First-principles data

At the r2SCAN meta-GGA level, GdInTeO6 (P312) shows a calculated minimum vertical gap between the valence and conduction bands of 3.61 eV and a calculated band-gap energy (incl. SOC) of 3.40 eV.
At the HSE06 hybrid DFT level, NH₄La(SO₄)₂ (P2₁/m, #11) shows a calculated minimum vertical gap between the valence and conduction bands of 7.62 eV and a calculated band-gap energy (incl. SOC) of 7.41 eV.
According to r2SCAN meta-GGA, Sc₄CuAg₃ (P4/mmm, #123) has a Sc 3d electron count per atom (filled states) of 1.9, a mean energy of the filled scandium 3d states measured from the Fermi level of -1.76 eV, a Cu 3d electron count per atom (filled states) of 9.7, a mean energy of the filled copper 3d states measured from the Fermi level of -3.27 eV, an Ag 4d electron count per atom (filled states) of 9.7 and a mean energy of the filled silver 4d states measured from the Fermi level of -5.39 eV.
According to r2SCAN meta-GGA, ScTaRh2Sb2 (Pmn21) has a calculated electronic band gap of 0.9 eV.